rVV10 predicts that an ultrathin sheet of Y2GeCl2 (R-3m, No. 166) (3 layers) has a cleavage energy E_cl of 0.27 J m-2.
r2SCAN+D3(BJ) predicts that a sheet of ThNAt (P4/nmm) (2 layers) has a cleavage energy E_cl of 0.30 J m-2.
r2SCAN+D3(BJ) predicts that a sheet of CaSn2S5 (Pmmn) (3 layers) has a cleavage energy E_cl of 0.26 J m-2.
r2SCAN+D3(BJ) gives an ultrathin sheet of Sc2STe2 (Cm, No. 8) (2 layers) a cleavage energy E_cl of 0.34 J m-2.
SevenNet-l3i5+D3(BJ) (machine-learned potential) gives an ultrathin sheet of Sn2ZrS2Se4 (C2/m, No. 12) (2 layers) a cleavage energy E_cl of 0.36 J m-2.
rVV10 predicts that an ultrathin sheet of CoMn2O6 (C2/m, No. 12) (2 layers) (remark: not the ground state) has a cleavage energy E_cl of 0.45 J m-2.
HSE06+D3 gives an ultrathin sheet of ordered TlOCl0.5Br0.5 (Pmm2, No. 25) (2 layers) a cleavage energy E_cl of 0.16 J m-2.
PET-MAD-S 1.6+D3(BJ) (machine-learned potential) predicts that an ultrathin sheet of ZnTeMoO6 (P21212, No. 18) (2 layers) has a cleavage energy E_cl of 0.57 J m-2.
r2SCAN+D3(BJ) predicts that an ultrathin sheet of CuF3 (C2/m, No. 12) (2 layers) has a cleavage energy E_cl of 0.22 J m-2.
rVV10 predicts that a sheet of AsP3 (Cm) (1 layer) has a cleavage energy E_cl of 0.34 J m-2.
r2SCAN+D3(BJ) gives an ultrathin sheet of ordered Hf0.4Zr0.6Se1.4Te0.6 (Cm, No. 8) (1 layer) a cleavage energy E_cl of 0.33 J m-2.
r2SCAN+D3(BJ) predicts that an ultrathin sheet of ordered WSe0.5Te1.5 (Pm, No. 6) (4 layers) has a cleavage energy E_cl of 0.42 J m-2.